Calculated properties

Ti3B2C2 (space group R-3m, No. 166); r²SCAN; lowest plasma frequency of any direction 3.77 eV; highest plasma frequency of any direction 3.98 eV; root-mean-square Fermi velocity 6.55 10⁵ m/s; resistivity times mean free path 22.7 10⁻¹⁶ Ω m²; resistivity times mean free path, along the best axis 21.6 10⁻¹⁶ Ω m²; resistivity times mean free path, along the worst axis 23.3 10⁻¹⁶ Ω m²
KLi4Sb4 (space group Immm, No. 71); r2SCAN+rVV10; lowest plasma frequency of any direction 3.07 eV; highest plasma frequency of any direction 7.94 eV; root-mean-square Fermi velocity 10.22 10⁵ m/s; resistivity times mean free path 19.9 10⁻¹⁶ Ω m²; resistivity times mean free path, along the best axis 10.3 10⁻¹⁶ Ω m²; resistivity times mean free path, along the worst axis 40.2 10⁻¹⁶ Ω m²
Sc4Ta3N5 (space group P-3m1, No. 164); PBEsol; lowest plasma frequency of any direction 1.61 eV; highest plasma frequency of any direction 3.31 eV; root-mean-square Fermi velocity 4.22 10⁵ m/s; resistivity times mean free path 27.0 10⁻¹⁶ Ω m²; resistivity times mean free path, along the best axis 20.2 10⁻¹⁶ Ω m²; resistivity times mean free path, along the worst axis 82.3 10⁻¹⁶ Ω m²
Th2Pd (space group I4/mcm, No. 140); r²SCAN; lowest plasma frequency of any direction 3.76 eV; highest plasma frequency of any direction 3.82 eV; root-mean-square Fermi velocity 3.91 10⁵ m/s; resistivity times mean free path 14.4 10⁻¹⁶ Ω m²; resistivity times mean free path, along the best axis 14.2 10⁻¹⁶ Ω m²; resistivity times mean free path, along the worst axis 14.6 10⁻¹⁶ Ω m²
PaRuSn (space group Pnma, No. 62); PBEsol; lowest plasma frequency of any direction 2.09 eV; highest plasma frequency of any direction 3.92 eV; root-mean-square Fermi velocity 2.57 10⁵ m/s; resistivity times mean free path 16.1 10⁻¹⁶ Ω m²; resistivity times mean free path, along the best axis 9.2 10⁻¹⁶ Ω m²; resistivity times mean free path, along the worst axis 28.6 10⁻¹⁶ Ω m²
Rh3TiTe6 (space group P-31c, No. 163); r²SCAN; lowest plasma frequency of any direction 1.79 eV; highest plasma frequency of any direction 2.05 eV; root-mean-square Fermi velocity 2.72 10⁵ m/s; resistivity times mean free path 46.6 10⁻¹⁶ Ω m²; resistivity times mean free path, along the best axis 35.8 10⁻¹⁶ Ω m²; resistivity times mean free path, along the worst axis 54.8 10⁻¹⁶ Ω m²
LaPtGe (space group I4_1md, No. 109); r²SCAN; lowest plasma frequency of any direction 2.65 eV; highest plasma frequency of any direction 3.22 eV; root-mean-square Fermi velocity 3.76 10⁵ m/s; resistivity times mean free path 22.2 10⁻¹⁶ Ω m²; resistivity times mean free path, along the best axis 19.9 10⁻¹⁶ Ω m²; resistivity times mean free path, along the worst axis 28.9 10⁻¹⁶ Ω m²
NaCa2Cu3Sb3 (space group P6_322, No. 182); r²SCAN; lowest plasma frequency of any direction 0.57 eV; highest plasma frequency of any direction 4.07 eV; root-mean-square Fermi velocity 7.37 10⁵ m/s; resistivity times mean free path 33.8 10⁻¹⁶ Ω m²; resistivity times mean free path, along the best axis 22.7 10⁻¹⁶ Ω m²; spin polarisation of the current, negative for the minority spin 0.0 %